Calculated properties

LiBaAl₃N₄ (space group I4₁/a); DFT-r2SCAN; cell volume (144 atoms): 1737 Å³; volume per atom: 12.06 Å³
In₂C (space group P1̄); DFT-r2SCAN; cell volume: 1560 Å³; number of atoms in the cell: 72; volume per atom: 21.67 Å³
HfTi3CN (space group Amm2); SOGGA; cell volume: 157.5 Å³; number of atoms in the cell: 12
WAs₂ (tungsten diarsenide) (space group C2/m); PET-OMat-S (machine-learned potential); cell volume: 208.3 Å³; number of formula units Z: 4
CrCdGaF6 (space group P312); DFT-HSE06; cell volume (9 atoms): 149.4 Å³; volume per atom: 16.60 Å³
Cs₂MgBr₄ (space group I4/mmm); DFT-PBEsol; cell volume: 500.3 Å³; number of atoms in the cell: 14; volume per atom: 35.74 Å³
AgCu₃Al₃ (space group R3m); PET-MAD-S 1.6 (machine-learned potential); cell volume (hexagonal axes): 299.0 Å³; number of formula units Z: 3
Y₂ZrScP₂ (space group Immm); r²SCAN+D3(BJ); cell volume: 245.5 Å³; number of atoms in the cell: 12
Ba₂SrNBi (space group P4/mmm); DFT-HSE06; cell volume: 161.3 Å³; number of atoms in the cell: 5
arsenopyrite-type RuSbTe (space group P2₁/c); r²SCAN+rVV10; cell volume: 266.2 Å³; number of atoms in the cell: 12; volume per atom: 22.18 Å³
Ta₆Au₃N₂ (space group C2/m); DFT-r2SCAN; cell volume (44 atoms): 679.4 Å³
CoMg3O4 (space group Pm); MACE-MPA-0 (machine-learned potential); cell volume (Z = 1): 97.33 Å³; volume per atom: 12.17 Å³
ordered Sn₁.₅Ge₃.₅Pb (space group Cm); DFT-r2SCAN; cell volume (24 atoms): 689.4 Å³
LuGa₂Al₂ (space group I4/mmm); DFT-PBEsol; cell volume (10 atoms): 181.9 Å³
RbB₂VO₆ (space group Pmn2₁); PBE+U; cell volume: 288.8 Å³; number of formula units Z: 2; volume per atom: 14.44 Å³
FeGaRh₂O₆ (space group Pc); r²SCAN+U; cell volume: 205.4 Å³; number of formula units Z: 2; volume per atom: 10.27 Å³
Rb₄Sc₃UTe₈ (space group R3̄m); r²SCAN+rVV10; cell volume (hexagonal axes, 48 atoms): 1680 Å³; volume per atom: 35.01 Å³
Ba₄B₁₁O₂₀F (space group Cmc2₁); DFT-PBEsol; cell volume: 1735 Å³; number of formula units Z: 4
Mo₃Ag (space group P2/m); DFT-r2SCAN; cell volume (Z = 1): 63.97 Å³
α-hafnium oxide phosphate; r²SCAN+rVV10; cell volume (52 atoms): 666.1 Å³
PbCdSnTe₃ (space group Imm2); DFT-PBEsol; cell volume: 365.7 Å³; number of formula units Z: 2
Mg₃SeS₂ (space group P3̄m1); r²SCAN+rVV10; cell volume (Z = 1): 110.3 Å³
LiFeF₃ (space group Fddd); r²SCAN+U; cell volume (80 atoms): 942.4 Å³; volume per atom: 11.78 Å³
KSnAs (space group P63mc); DFT (LDA); cell volume: 176.3 Å³; number of formula units Z: 2; volume per atom: 29.38 Å³